O3 S3 Sb4 [No. 5] by PBE+D3(BJ) → volume of the unit cell (20 atoms) 432.0 Å³
P3 Ru1 [No. 204] by r2SCANh → volume of the unit cell (Z = 8) 512.3 Å³
As3 Bi4 Ga7 [No. 160] by PBEsol → volume of the unit cell (hexagonal axes) 1164 Å³, number of atoms in the cell 42, volume per atom 27.71 Å³
Y10Mg3Ru [P63/mmc] by r²SCAN → volume of the unit cell (Z = 2) 824.3 Å³
Pd5Ga2 [Pnma] by r²SCAN → volume of the unit cell (28 atoms) 410.5 Å³, volume per atom 14.66 Å³
Pb1 S2 Sn1 [No. 31] by LDA → volume of the unit cell 189.3 Å³, number of formula units Z 2
Au1 Ba3 In2 [No. 15] by r²SCAN → volume of the unit cell 931.4 Å³, number of atoms in the cell 24
LiPtNiGa [F-43m] by r²SCAN → volume of the unit cell (Z = 4) 200.3 Å³